{"compound": "Bi2Sn3Te6", "space_group": "R-3m", "method": "r²SCAN+rVV10", "stiffness coefficient c11 [GPa]": 77.2, "stiffness coefficient c12 [GPa]": 18.8, "stiffness coefficient c13 [GPa]": 24.3, "stiffness coefficient c33 [GPa]": 44.6, "stiffness coefficient c44 [GPa]": 30.5, "stiffness coefficient c14 [GPa]": -14.9}
{"compound": "PrSeCl", "space_group": "P4/nmm", "method": "TASK", "maximum atom-resolved spin moment [μ_B]": 1.931}